Q: What does HSE06 give for ordered Ba₀.₅Sr₀.₅Mg₂Ag₃ (space group P6/mmm, hexagonal)?
A: The volume of the unit cell (12 atoms) is 288.2 Å³ and the volume per atom is 24.02 Å³.

Task: estimate the MACE-MPA-0 (machine-learned potential) result for FeSn₂H₆ (space group Fm3̄m, cubic).
Answer: volume of the unit cell 380.9 Å³ and number of formula units Z 4

Q: What does r2SCAN give for LaIr2Ge2 (space group P4/nmm)?
A: The volume of the unit cell (Z = 2) is 187.0 Å³.

Q: What does rev-vdW-DF2 give for BiPb₂TlAsF₅ (space group P3m1, trigonal)?
A: The volume of the unit cell (10 atoms) is 219.6 Å³ and the volume per atom is 21.96 Å³.